First-principles data

compound & symmetry & case & theory & remark & result & measured \\
\hline
monoclinic LiCa2SiN3 & #15 & - & a learned potential, harmonic, on a structure that the potential relaxed and DFT didn't & - & lowest Γ-point optical phonon frequency from a machine-learned potential (negative if imaginary) 61 cm^-1; ω_max(Γ) (MLIP, no LO-TO splitting) 909 cm^-1; lowest phonon frequency at cell-doubling wavevectors from a machine-learning potential (negative if imaginary) 43 cm^-1; most negative phonon frequency (MLIP, 0 if no imaginary modes) 0 cm^-1; upper limit of the phonon spectrum predicted by an ML potential 1012 cm^-1; average phonon frequency from a machine-learning interatomic potential 399 cm^-1 & - \\
RbNa2Au3Bi2 & P-3m1 & - & HSE06 with spin-orbit coupling & - & bandgap calculated using HSE06 with SOC 0.12 eV; topologically nontrivial band gap calculated with HSE06 0.12 eV & - \\
cubic ordered InSb0.25P0.75 & #215 & - & DFT (PBEsol) & - & E_f -0.13 eV/atom & - \\
tetragonal AgCuBr2 & #122 & - & r²SCAN+rVV10 & - & magnetic moment per atom 0.00 Bohr magnetons per atom & - \\
alpha-GeTe & #160 & (0001)-plane biaxial strain: +1.5%, cell clamped out of plane & rSCAN & - & strain energy 3.904 meV/atom; average in-plane stress (σxx + σyy)/2 (tensile > 0) 1.579 GPa & - \\
hexagonal CdTi(BO3)2 & #176 & - & DFT (r2SCAN) & - & magnetic moment per atom 0.00 Bohr magnetons per atom & - \\
orthorhombic ZnWTeO6 & #23 & - & DFT (r2SCAN) & - & density 5.89 g/cm3; ΔE vs. competing phases 65 meV/atom; cohesive energy per atom 4.91 eV/atom & - \\
Li3Ta2VO9 & P3c1 & - & DFT (r2SCAN) & - & E_f -2.77 eV/atom & - \\
trigonal KTh2P3 & #164 & - & DFT (r2SCAN) & - & E_f -1.37 eV/atom & - \\
orthorhombic ThFeNi2Pt2 & #65 & - & DFT (PBE) & - & maximum local magnetic moment 2.68 μ_B; saturation magnetisation μ_0M_s 0.42 T; Fermi-level spin polarization magnitude 35 %; energy of the lowest non-ferromagnetic order relative to the ferromagnetic state 38 meV per magnetic atom & - \\
rutile-type SiO2 & - & element: Si, hole: whole & r²SCAN, with a whole hole & - & energy of the first inflection in the silicon K-edge XANES in the full core-hole (FCH) approximation 1849.4 eV; energy of the first absorption maximum at the silicon K edge in the full-core-hole (FCH) approximation 1850.0 eV; σ_abs at the first Si K-edge XAS peak (FCH) 0.723 Mb; Si K-edge XAS energy at maximum intensity, E_max (FCH) 1850.0 eV & - \\
BiSbSeTe2 & - & freestanding sheet & HSE06@PBE & - & calculated VBM–CBM gap 1.13 eV & - \\
trigonal Li7MgMoO6F3 & #149 & - & hybrid DFT (HSE06) & - & calculated VBM–CBM gap 4.20 eV & - \\
V2O3(OH)2 & C2/m & - & r²SCAN+U+rVV10 & the magnetic order is undecided & magnetic moment per atom 0.22 Bohr magnetons per atom & - \\
tetragonal LuAgS2 & #109 & - & a calculation of effective masses (r²SCAN on HSE06's structure, without spin-orbit coupling) & - & lowest hole effective mass in any crystal direction 0.45 m₀; mh* along the heaviest direction 3.29 m₀; vertical energy spacing from the valence band edge to the next band below 0.00 eV; minimum energy separation to the next conduction band for states near the CBM 0.42 eV; minimum splitting between the top two valence bands near the VBM 0.00 eV & - \\
blue gold (AuIn2) & - & -1% strain applied along the [001] axis & DFT (r2SCAN) & - & DOS within ~0.2 eV of EF 0.329 states/eV per atom; Fermi velocity averaged over the Fermi surface 12.12 10⁵ m/s; strain energy 0.030 meV/atom; longitudinal stress in uniaxial tension (+) or compression (−) -0.277 GPa & - \\
Sb2Te3 & Pnma & sheet, 1 layer & PBE+D3(BJ) & - & energy of cleavage 0.45 J m⁻² & - \\
orthorhombic Pr3Zn11 & #71 & - & DFT (PBE) & - & density 6.66 g/cm3; ΔE vs. competing phases 153 meV/atom; electronic DOS g(EF) 0.51 per eV per atom & - \\
Sr7Tl6Br2 & I4/mmm & - & r²SCAN+rVV10 & - & cell volume per atom 32.1 Å³ per atom & - \\
orthorhombic VO & #36 & - & r²SCAN+U+rVV10 & - & density 5.58 g/cm3; ΔE vs. competing phases 43 meV/atom & VO (cubic, defect NaCl type, Fm-3m): density = 5.76 g/cm³ \\
orthorhombic YScS3 & #62 & - & HSEsol & - & calculated lowest direct bandgap 2.84 eV; density 3.71 g/cm3; ΔE vs. competing phases 9 meV/atom & YScS3 (orthorhombic, Pna21): density = 3.63 g/cm³ (single crystal, X-ray density) \\
β-SiC & - & +1% strain applied along the [001] axis & DFT (PBEsol) & - & polycrystalline Poisson's ratio ν (Hill average) 0.168; polycrystalline longitudinal sound velocity 12.06 km/s; S-wave velocity of the polycrystalline material 7.619 km/s; Debye characteristic temperature from elastic data 1144 K & unstrained SiC (3C, F-43m): Debye temperature = 1200 K (quoted as acoustic-phonon Debye temperature, approximate); unstrained SiC (beta, F-43m): Poisson's ratio = 0.16 (ceramic, sintered, about 93% dense); unstrained SiC (cubic, F-43m): longitudinal speed of sound = 11.2 km/s; unstrained SiC (phase not stated): transverse speed of sound = 7.3 km/s \\
TlNbV2O8 & Pc & - & hybrid DFT (HSE06) & - & calculated lowest direct bandgap 3.52 eV & - \\
tetragonal Bi2TiO5 & #107 & - & hybrid DFT (HSE06) & - & calculated VBM–CBM gap 2.94 eV & - \\
Ba2Ag9Al6Ge2 & R-3m & - & DFT (r2SCAN) & - & calculated VBM–CBM gap 0.00 eV & - \\
hexagonal LiMgSn & #194 & - & r²SCAN+rVV10 & - & calculated VBM–CBM gap 0.00 eV & - \\
tetragonal Ba2PdO2Cl2 & #139 & - & DFT (r2SCAN) & - & density 5.53 g/cm3; ΔE vs. competing phases 37 meV/atom; cohesive energy per atom 4.62 eV/atom & - \\
tetragonal GdOs4B4 & #86 & - & DFT (r2SCAN) & - & maximum local magnetic moment 7.00 μ_B; saturation magnetisation μ_0M_s 0.66 T; Fermi-level spin polarization magnitude 36 %; energy of the lowest non-ferromagnetic order relative to the ferromagnetic state 7 meV per magnetic atom & - \\
CaC2-type BaO2 & - & at a pressure of 7.5 GPa & DFT (PBEsol) & doubtful & unit-cell edge length c 6.569 Å & BaO2 (CaC2 type, I4/mmm) at ambient pressure: c = 6.841 Å \\
monoclinic ordered Cs0.75Rb0.25NiO2 & #8 & - & DFT (r2SCAN) & - & density 4.78 g/cm3; ΔE vs. competing phases 78 meV/atom; cohesive energy per atom 4.01 eV/atom & - \\
hexagonal ThZn2 & #191 & - & DFT (r2SCAN) & - & density 9.37 g/cm3; ΔE vs. competing phases 22 meV/atom; cohesive energy per atom 3.26 eV/atom; electronic DOS g(EF) 1.08 per eV per atom & - \\
trigonal Li6CaAlSi & #156 & - & DFT (r2SCAN) & - & density 1.43 g/cm3; ΔE vs. competing phases 47 meV/atom; cohesive energy per atom 2.38 eV/atom; electronic DOS g(EF) 0.22 per eV per atom & - \\